At the MACE-MPA-0 (machine-learned potential) level, Ru on the Co site (Ru_Co) in La₆IrCo (R3̄, rhombohedral) (site fraction 1/4) shows an energy of substitution of -0.6 eV.